With HSE, we obtain for electron transport in CaO11Ti5 in Pnma a thermopower S with 1e+18 carriers/cm³ at 600 K of -747 μV K⁻¹, a thermopower S with 1e+19 carriers/cm³ at 600 K of -549 μV K⁻¹, a thermopower S with 1e+20 carriers/cm³ at 600 K of -351 μV K⁻¹ and a thermopower S with 1e+21 carriers/cm³ at 600 K of -160 μV K⁻¹.
Calculations on the neutral point defect V_Ca in Ca4Ga3Pt in Amm2 with r²SCAN yield a ΔM_tot per vacancy of 0.00 Bohr magnetons.
Calculations on WCl4 (tungsten tetrachloride) in P-1 with r2SCAN+U+rVV10 yield a vibrational Helmholtz free energy at 50 K of 34 meV atom⁻¹, a vibrational Helmholtz free energy at 100 K of 29 meV atom⁻¹, a vibrational Helmholtz free energy at 200 K of 9 meV atom⁻¹, a vibrational Helmholtz free energy at 298 K of -21 meV atom⁻¹, a vibrational Helmholtz free energy at 600 K of -155 meV atom⁻¹ and a vibrational Helmholtz free energy at 1000 K of -393 meV atom⁻¹.
Calculations on Ba2Sn3S8 in C2/m (at 600 K) with r2SCAN+rVV10 yield a κL of 1.2 W m⁻¹ K⁻¹, an isotopically pure lattice thermal conductivity of 1.2 W m⁻¹ K⁻¹, a lattice thermal conductivity including grain-boundary scattering (100 nm grains) of 0.98 W m⁻¹ K⁻¹, a lattice thermal diffusivity of 0.82 mm²/s, an isochoric volumetric heat capacity of 1.48 MJ/(m³ K) and a heat-capacity-weighted anharmonic phonon linewidth as a percentage of frequency of 6.6.
With r²SCAN, we obtain for Co6NiP4 in P-6m2 a worst-axis ρ0λ of 34.1 ×10⁻¹⁶ Ω m².
With r2SCAN+U, we obtain for perovskite O3TiY a depth of the opposite-spin VBM below the overall VBM of 3.06 eV and a conduction band edge splitting ΔEc between spin channels of 0.53 eV.
Calculations on As3BiLa2 in Imm2 with r2SCAN+rVV10 yield an E above hull of 41 meV atom⁻¹, a cohesive energy of the solid of 4.56 eV/atom, a calculated density of 6.79 g/cc and an E_form (SOC) of -1.169 eV/atom.
Calculations on Sc2Se3 (scandium(III) selenide) in P2_1/m (600 K) with r2SCAN+rVV10 yield a median phonon group velocity (heat-carrying modes, κ_max direction) of 1.7 km/s and a median lifetime of heat-carrying phonons along the direction of highest thermal conductivity of 4.6 ps.
Calculations on a nearest-neighbor S_C–Si_C pair in C (carbon) in Fd-3m with HSE yield an Eb (S_C^2+ + Si_C^0 -> (S_C–Si_C)^2+, energy cost of separating the pair) of -0.53 eV, an Eb (S_C^+ + Si_C^0 -> (S_C–Si_C)^+, energy cost of separating the pair) of -0.59 eV, an Eb (S_C^0 + Si_C^0 -> (S_C–Si_C)^0, energy cost of separating the pair) of -0.20 eV and an Eb (S_C^- + Si_C^0 -> (S_C–Si_C)^-, energy cost of separating the pair) of -0.01 eV.
With r2SCAN+rVV10, we obtain for C11H15N5OS2 in P-1 an electron DOS mass mde of 12 m₀, an effective density of states in the conduction band at room temperature of 1.1e+21 cm^-3, an E_CB2 − E_CB1 of 0.10 eV, a hole DOS effective mass of 17 m₀, a Nv at room temperature of 1.8e+21 cm^-3 and an energy separation ΔE to the next valence band of 0.00 eV.
Calculations on the point defect V_Ta in titanite-type AlCaO5Ta with HSE yield an ε(5-/3-) − Ev of 3.24 eV and an Ec − ε(5-/3-) of 2.31 eV.
With r2SCAN+U, we obtain for Na2Cu(OH)4 in Pna21 a mean local plus induced spin moment per Cu atom of 1 Bohr magnetons.
Calculations on Al4HfTa in F-43m with WC yield a near-Fermi-level density of states (DOS, window half-width ≈ 0.4 eV) of 0.461 states/eV per atom.
Calculations on AlSe2Y3 in Immm with r2SCAN+rVV10 yield an elastic modulus c11 of 121 GPa, an elastic modulus c12 of 15.9 GPa, an elastic modulus c13 of 72.0 GPa, an elastic modulus c22 of 175 GPa, an elastic modulus c23 of 19.7 GPa and an elastic modulus c33 of 130 GPa.
With r2SCAN+rVV10, we obtain for Fr2NbBr5Cl in I4mm an average atomic basin volume of francium from Bader analysis of 40.6 Å^3, an average atomic basin volume of niobium from Bader analysis of 13.1 Å^3, an average atomic basin volume of bromine from Bader analysis of 36.9 Å^3 and an average atomic basin volume of chlorine from Bader analysis of 32.3 Å^3.
Calculations on As on Te's site in marcasite FeTe2 in Pnnm with HSE yield an ε(-/0) − Ev of 0.00 eV and an Ec − ε(-/0) of 1.09 eV.
Calculations on OsCl4 in Cmmm with r2SCAN+rVV10 yield a ΘCW of -69 K.
Calculations on Cu2Mg11O13 in C2/m with r2SCAN shifted to the HSE06 gap yield a refractive index (589 nm, 38° from c) of 1.71, an index of refraction at 589 nm along a principal axis tilted 36° from a of 1.79 and a refractive index nb at 589 nm of 2.05.
Calculations on a neutral Zr vacancy (site 1 of 2) in ZrTiN2 in P-3m1 (48-atom cell, from the pure elements) with HSE (remark: doubtful: it includes the strain energy of another functional's geometry) yield a ΔEf of 2.86 eV.
Calculations on Sc10In3Sb3 in P-62m with r²SCAN yield a worst-axis ρ0λ of 75.2 ×10⁻¹⁶ Ω m² and a spin polarization of the current of 13 %.
Calculations on the cubic NaBr(100)/orthorhombic AlO2H(100) interface with r2SCAN+rVV10 yield a work of interfacial separation of 0.296 J m-2, a shortest interatomic distance across the interface of 2.24 Å and a potential step due to the interface dipole of 0.337 eV.
Calculations on TeTi2 in C2/m with r²SCAN yield a magnetic moment of 0.00 μB/atom.
With r2SCAN+rVV10, we obtain for Ag2P2S11Ti2 in Pnma a per-atom electron population of the occupied Ag(4d) states of 9.9, a silver 4d band centre (filled states only, valence band top at zero) of -2.99 eV, a per-atom electron population of the occupied Ti(3d) states of 2.7, a titanium 3d band centre (filled states only, valence band top at zero) of -2.87 eV, a per-atom electron population of the occupied P(3p) states of 2.8 and a per-atom electron population of the occupied S(3p) states of 4.5.
With r2SCAN-L, we obtain for CrMoP2 in P-3m1 (superlattice period 1 + 1) a near-Fermi-level density of states (DOS, window half-width ≈ 0.4 eV) of 0.582 states/eV per atom.
With r2SCAN with HSE06 band edges, we obtain for the point defect V_O in AlGaO3 in R32 (9e (0.71, 0, 0.5), under optimal growth conditions for forming this defect) a defect formation energy at mid-gap of 1.87 eV.
Calculations on BiPSc2 in P6_3/mmc with SCAN yield a near-Fermi-level density of states (DOS, window half-width ≈ 0.2 eV) of 0.484 states/eV per atom.
Calculations on BOs6Si2 in P-62m with r²SCAN yield a V/N of 12.7 Å³/atom.
With HSE, we obtain for CuLi5S3 in C2/c a calculated smallest valence-to-conduction band separation at the same k-point of 3.46 eV and a calculated Eg^SOC of 3.45 eV.
Calculations on TlAgIn2Cl8 in R-3 with r2SCAN+rVV10 shifted to the HSE06 gap yield a long-wavelength limit of the optical refractive index n∞ of 1.86, an electronic contribution to the dielectric constant of 3.45, a refractive index at 589 nm of 1.90, a birefringence in the long-wavelength limit of 0.013, a birefringence Δn at 589 nm of 0.015 and an Abbe number of 29.
With HSE, we obtain for Mo3Ta5 in P4/mmm a near-Fermi-level density of states (DOS, window half-width ≈ 0.2 eV) of 0.812 states/eV per atom.
With vdW-DF3-opt2, we obtain for Ag4SiGeTe6 in Cm (remark: doubtful: it includes the strain energy of another functional's geometry) an E_form of 0.01 eV/atom.
With r2SCAN with HSE06 band edges, we obtain for the point defect Ce_In in ordered In0.25Ga0.75N in P-43m (remark: further charges may be stable) an ε(0/+) − Ev of 1.54 eV and an Ec − ε(0/+) of 0.61 eV.